First-principles data

- Sr2Zn4InGaGe2 (No. 38): r²SCAN lowest optical phonon at the zone centre (negative if imaginary) 58.92 cm⁻¹
- LaInSe2 (No. 38): LDA lowest optical phonon at the zone centre (negative if imaginary) 18.24 cm⁻¹